Computed values

formula	symmetry	case	theory	result
KTlCaCl4	I4mm, tetragonal	-	r²SCAN+rVV10	distance between the nearest calcium and chlorine atoms 2.63 Å; distance between the nearest thallium and chlorine atoms 2.92 Å; distance between the nearest potassium and chlorine atoms 3.02 Å
CaNi2O4	P21/m	(12-2) surface	r2SCAN	VBM depth below vacuum 4.36 eV
MgRuSi2O6	C2/m	-	PBEsol	mean distance between the silicon site and the 5 closest atoms 1.754 Å
Cu5Al2Si	Pbam, orthorhombic	-	r2SCAN	width of the hyperbolic region 0.00 eV; mean imaginary part of the interband dielectric function from 800 to 2500 nm 45